Simulation summary

At the r2SCAN+rVV10 level, HgCdSe2 in P3m1 shows a rms displacement along one axis at 0 K (Hg) of 0.051 Å, a rms displacement along one axis at 0 K (Cd) of 0.049 Å and a rms displacement along one axis at 0 K (Se) of 0.047 Å. At the r2SCAN with HSE06 band edges level, Si on Al's site in Al2CS in P-4m2 (in the growth that favours it most) shows a formation energy with Fermi level in mid gap of 0.05 eV. According to r²SCAN, Ir2Mg5Y in Immm has a unscreened plasma energy of free electrons of 4.40 eV, a least unscreened plasma energy over polarisations of 4.08 eV, a lowest plasmon of 12.10 eV, a plasmonic quality −ε1/ε2 at 633 nm of 0.45, a sunlight absorbed by an opaque piece of 35 % and a daylight through a 10 nm film of 27 %. At the r²SCAN level, In5Au2Ba in C2/m shows a field gradient Vzz (Ba) of 7.41 ×10²¹ V/m², a field gradient's asymmetry (Ba) of 0.12, a quadrupole coupling size (Ba) of 42.3 MHz and a highest NQR line (Ba) of 21.2 MHz.